triclinic C$_{31}$H$_{26}$N$_2$O$_4$S$_2$ (No. 1)
functional: r2SCAN+rVV10
enthalpy of formation: -0.10 eV/atom

MgFeF4 (C2/c)
functional: r2SCAN+U shifted to the HSE06 gap
long-wavelength index of refraction: 1.48
ion-clamped dielectric constant: 2.18
589 nm refractive index: 1.49
birefringence in the long-wavelength limit: 0.007
Δn(589 nm): 0.008
Abbe number (ν$_d$): 81